TiGaB (P-6m2) was studied in r2SCAN+D3(BJ), where its cell volume (Z = 1) equals 35.88 Å³ and its volume per atom equals 11.96 Å³. Within DFT-HSE06, La2ZrSn2 (Immm) is found to have a unit cell volume of 303.6 Å³ and a number of formula units Z of 2.